DFT results

According to r2SCAN, Mn2GaGe (I4mm) has an unscreened Drude ħω_p of 3.54 eV, a smallest eigenvalue of the unscreened plasma frequency tensor of 1.23 eV, a lowest plasmon energy ħω_pl of 15.44 eV, a percentage of solar radiation absorbed by an opaque slab of 44 %, a fraction of daylight transmitted by a 10-nm-thick film of 19 % and a hyperbolic bandwidth of 0.12 eV.
According to r2SCAN, SrAuZn (Pnma) has a theoretical band gap with SOC of 0.00 eV.
At the r2SCAN level, Al₃O₂Y₉ (P3̄m1) shows a net magnetization of 0.21 μB per atom.
At the r2SCAN level, LaAg2Ga (Amm2) shows a shortest Ga–Ga distance of 2.64 Å, a first-neighbor distance r(Ag–Ga) of 2.72 Å and a first-neighbor distance r(La–Ag) of 3.11 Å.